First-principles data

crystal	space group	method	result
InCe<sub>3</sub>Tl<sub>4</sub>S<sub>8</sub>	#166	r2SCAN+rVV10	energy above hull 37 meV/atom; cohesive energy 4.51 eV/atom; states at Fermi level 0.32 per eV per atom; unenhanced Sommerfeld coefficient 12.2 mJ/(mol K²); density 6.17 g/cm³; formation energy with spin-orbit coupling -1.359 eV/atom
Pd<sub>5</sub>Rh<sub>4</sub>Fe<sub>4</sub>	#87	r²SCAN	energy above hull 75 meV/atom; cohesive energy 4.78 eV/atom; states at Fermi level 0.67 per eV per atom; unenhanced Sommerfeld coefficient 20.5 mJ/(mol K²); density 10.65 g/cm³
NbRhAs	Pnma	r²SCAN	energy above hull 19 meV/atom; cohesive energy 5.58 eV/atom; states at Fermi level 0.60 per eV per atom; unenhanced Sommerfeld coefficient 4.29 mJ/(mol K²); density 9.73 g/cm³
Zn<sub>9</sub>Pd<sub>3</sub>Ba	#12	r²SCAN	energy above hull 100 meV/atom; cohesive energy 2.44 eV/atom; states at Fermi level 0.40 per eV per atom; unenhanced Sommerfeld coefficient 12.2 mJ/(mol K²); density 7.96 g/cm³
CuCaSb	#194	r²SCAN	energy above hull 0.0 meV/atom; cohesive energy 3.63 eV/atom; states at Fermi level 0.02 per eV per atom; unenhanced Sommerfeld coefficient 0.18 mJ/(mol K²); density 5.34 g/cm³; formation energy with spin-orbit coupling -0.790 eV/atom
GaNiCoCr	#216	r²SCAN	energy above hull 32 meV/atom; cohesive energy 4.09 eV/atom; states at Fermi level 0.47 per eV per atom; unenhanced Sommerfeld coefficient 4.40 mJ/(mol K²); density 8.44 g/cm³
TlAgIrBr6	P312	r2SCAN+rVV10	energy above hull 75 meV/atom; cohesive energy 2.88 eV/atom; states at Fermi level 0.82 per eV per atom; unenhanced Sommerfeld coefficient 17.28 mJ/(mol K²); density 6.02 g/cm³; formation energy with spin-orbit coupling -0.428 eV/atom
Au<sub>5</sub>CuBa<sub>12</sub>	#12	r2SCAN+rVV10	energy above hull 34 meV/atom; cohesive energy 3.18 eV/atom; states at Fermi level 0.90 per eV per atom; unenhanced Sommerfeld coefficient 38.3 mJ/(mol K²); density 5.19 g/cm³; formation energy with spin-orbit coupling -0.403 eV/atom